First-principles data

When C$_{20}$H$_{14}$F$_{4}$O$_{4}$ (space group P$\bar{1}$) is calculated with HSE, the computed band gap is 3.42 eV.
We ran r2SCAN+rVV10 on the neutral point defect $\mathrm{V_{H}}$ in CH$_{3}$CsN$_{2}$O (space group P2$_{1}$2$_{1}$2$_{1}$) (site 4a at 0.16 0.23 0.44, H-rich) and found that its formation energy without structural relaxation is 2.13 eV and its ΔM$_{tot}$ is 1 μ_B.
When HfSnSi4O12 (space group C2/c) is calculated with HSE, the computed band gap is 5.69 eV.
When AcTeF (space group P$\bar{6}$m2) is calculated with r2SCAN+rVV10 shifted to the HSE06 gap, the computed absorption edge offset above E$_{g}$ is 0.11 eV, the photon energy at which the direct absorption coefficient reaches 10 μm⁻¹ is 3.18 eV, the direct contribution to the absorption coefficient at 589 nm is 1.7 per μm and the photovoltaic efficiency limit of a 0.5 μm film from direct optical transitions is 23.0 %.
We ran r2SCAN+rVV10 on C$_{12}$H$_{40}$As$_{2}$Mn$_{3}$N$_{8}$S$_{8}$ (space group P$\bar{1}$) and found that its NN N–H separation is 1.02 angstrom, its NN H–C separation is 1.09 angstrom, its NN As–S separation is 2.14 angstrom and its NN N–Mn separation is 2.19 angstrom.
We ran r2SCAN+rVV10 with HSE06 band edges on Sn on Sb's site in Ge3Sb2O9 (space group P63/m) and found that its zero-phonon line (ZPL) for electron capture at q = 0 is 2.66 eV, its Franck-Condon shift d$_{FC}$ for capture of an electron by a center of charge 0 is 1.03 eV, its mean phonon energy ħω for electron capture at q = 0 is 54 meV, its emission peak energy for radiative electron capture in charge state 0 is 1.62 eV and its emission linewidth at room temperature for electron capture by the 0 charge state is 0.63 eV.
We ran r²SCAN on BaCa2Pd9 (space group R-3m) and found that its reflectivity for light of wavelength 450 nm is 50 %, its reflectivity for light of wavelength 550 nm is 57 %, its reflectivity for light of wavelength 633 nm is 58 % and its reflectivity for light of wavelength 650 nm is 57 %.
When WFeRhIr (space group I-4m2) is calculated with r²SCAN, the tungsten 5d density of states at the Fermi energy per eV per tungsten atom is 0.50, the iron 3d density of states at the Fermi energy per eV per iron atom is 0.66, the rhodium 4d density of states at the Fermi energy per eV per rhodium atom is 0.33 and the iridium 5d density of states at the Fermi energy per eV per iridium atom is 0.34.
We ran r²SCAN on CuAlCr$_{4}$Se$_{8}$ (space group F$\bar{4}$3m) and found that its G-modulus is 38.5 GPa, its E is 99.6 GPa, its Poisson's ratio σ is 0.29, its density ρ is 5.36 g cm⁻³, its bulk modulus B is 80.0 GPa and its elastic anisotropy index Aᵁ is 0.16.
When electrons as charge carriers in Ge$_{4}$Se$_{3}$S (space group P$\bar{1}$) is calculated with HSE06 + spin-orbit coupling, the absolute Seebeck coefficient S(T = 900 K) at doping level N = 1e+18 cm⁻³ is -688 μV/K, the absolute Seebeck coefficient S(T = 900 K) at doping level N = 1e+19 cm⁻³ is -491 μV/K, the absolute Seebeck coefficient S(T = 900 K) at doping level N = 1e+20 cm⁻³ is -294 μV/K and the absolute Seebeck coefficient S(T = 900 K) at doping level N = 1e+21 cm⁻³ is -112 μV/K.
We ran r²SCAN on CrV$_{4}$S$_{8}$ (space group P6$_{3}$/mmc) and found that its bulk modulus B$_{0}$ is 66 GPa.
When Zn$_{3}$Fe$_{8}$GaO$_{16}$ (space group Pm) is calculated with r2SCAN+U, the energy above the convex hull is 16 meV/atom and the density ρ is 5.35 g cm⁻³.
When FeNiGe4 (space group I4/mcm) is calculated with r²SCAN, the Ge 4p electron count per atom (filled states) is 2.7 and the normalized first moment of the occupied Ge 4p projected density of states about E$_{F}$ is -4.36 eV.
When PtRhTe2 (space group R3m) is calculated with r2SCAN+rVV10, the density of states at the Fermi energy including spin-orbit interaction is 0.54 per eV per atom.
When Ti$_{2}$Sn (space group P6$_{3}$/mmc) (at 300 K) is calculated with r²SCAN, the median group velocity of heat-carrying phonons along the direction of highest thermal conductivity is 2.8 km/s and the median relaxation time τ of the heat carriers in the direction of maximum thermal conductivity is 6.2 ps.
When Ni$_{2}$GaSi$_{3}$ (space group C222$_{1}$) is calculated with r²SCAN, the mean imaginary part of the interband dielectric function from 800 to 2500 nm is 26.